Simulation summary

crystal, space group, method, result
Ba2CuAg3O4, C2/m, r2SCAN meta-GGA, unit cell volume (20 atoms) 360.6 Å³
RbPbSbCl6, P312, DFT (PBEsol), unit cell volume 315.6 Å³; number of atoms in the cell 9
AlSiCN, P3m1, r2SCAN meta-GGA, unit cell volume 41.48 Å³; number of formula units Z 1; volume per atom 10.37 Å³
MgHg2Se3, Cm, SOGGA, unit cell volume 332.3 Å³; number of formula units Z 2
Ta2V2Rh3Pd9, P-6m2, DFT (PBE), unit cell volume (16 atoms) 239.8 Å³
K3Ag2AuAs2, C2/m, r2SCAN meta-GGA, unit cell volume (16 atoms) 440.9 Å³; volume per atom 27.56 Å³
YAu8, P-31m, r2SCAN meta-GGA, unit cell volume (Z = 1) 166.6 Å³; volume per atom 18.51 Å³
nickel(II) sulfide, Fm-3m, PBE+D2, unit cell volume 103.1 Å³; number of atoms in the cell 8; volume per atom 12.89 Å³